[r²SCAN] Pt6Cu2In (P42/mnm, #136): unscreened intraband plasma energy = 3.80 eV, lowest principal unscreened plasma frequency = 3.74 eV, localized surface plasmon resonance quality factor −ε1/ε2 at 633 nm = 0.57, solar absorptance of an opaque sample = 30 %, T_lum (film thickness 10 nm) = 20 %, hyperbolic window width = 0.00 eV
[HSE06@PBE] ordered In0.5Ga0.5S (P63mc, #186), free-standing 2D crystal, 2 layers thick (remark: doubtful): valence band maximum below the vacuum level = 6.83 eV
[r²SCAN] Th5Ge4Se(010) surface (Immm, #71) (remark: on (010), with the saddle 0.05 eV below the gas): DFT-r2SCAN reaction barrier for NH3 dissociation starting from the free molecule and clean surface = 0.00 eV
[r²SCAN] ordered Ge0.25Si0.75 (I-42d, #122), under uniaxial strain of +3% in the [100] direction: volume per atom = 21.0 Å3/atom
[PET-MAD-S 1.6 (machine-learned potential)] ordered Sc0.5In0.25Al0.25N (R-3m, #166): bulk modulus K = 212 GPa
[r2SCAN+rVV10 with HSE06 band edges] GeO2(100) (P42/mnm) on BaTiO3(100) (Amm2): valence band lineup (GeO2 measured from BaTiO3) = -0.84 eV, conduction band lineup (GeO2 measured from BaTiO3) = -0.60 eV
[r²SCAN] hexagonal MnNiGe (P63/mmc), (10-10) surface, ending in half a plane of Mn over NiGe: mean in-plane tensile surface stress = 1.4 N/m
[HISS+SOC] La2AsBi (R-3m, #166): lowest q = 0 optical phonon frequency ν_opt (minus sign if imaginary) = 91.28 cm⁻¹
[r2SCAN+rVV10] GaGe2SbTe6 (P-31c, #163): r2SCAN-BTE phonon thermal conductivity at 300 K, maximised over all directions = 1.70 W/mK
[r²SCAN] Ti4CrCo3 (P4/mmm, #123): 3d-projected local density of states at the Fermi level per eV per titanium atom = 0.60, 3d-projected local density of states at the Fermi level per eV per chromium atom = 0.58, 3d-projected local density of states at the Fermi level per eV per cobalt atom = 0.18
[rev-vdW-DF2] HfTe (R-3m): crystal density = 9.76 g/cm3, energy above the lowest-energy combination of other phases = 346 meV/atom, DOS at the Fermi level = 1.02 per eV per atom
[r2SCAN shifted to the HSE06 gap] Cs2RbYF6 (P-1, #2): E_onset (direct absorption, α = 1/μm) = 8.65 eV, theoretical absorption edge offset above Eg = 0.20 eV, E_onset (direct absorption, α = 10/μm) = 9.66 eV, 589 nm absorption coefficient due to k-conserving transitions = 0.00 per μm, limiting efficiency of a 0.5-micrometre-thick solar cell based on the direct absorption spectrum = 0.0 %